r2SCAN, with faces that a learned potential relaxed and DFT didn't predicts that Sc₄SnN₃ [P6₃/mmc, #194] has a formation energy of a 5 nm particle, from slabs that a learned potential relaxed and DFT didn't of -1.594 eV per atom.